Computed values

## Cd3Se2S [Cmc21]
r²SCAN+rVV10 results
r2SCAN-BTE κ_l ∥ a at room temperature: 4.60 W/mK
lattice contribution to the thermal conductivity along b at room temperature (Boltzmann transport, r2SCAN meta-GGA): 4.51 W/mK
r2SCAN BTE lattice thermal conductivity along c at room temperature: 4.81 W/mK
mean free path above which phonons carry half of the heat at room temperature (Boltzmann transport, r²SCAN): 137.2 nm
isotope-pure κ_ph at room temperature, averaged over directions (BTE, r2SCAN): 4.70 W/mK
4-phonon to total scattering rate ratio for heat-carrying modes (phonon BTE, r2SCAN, 300 K): 41.9 %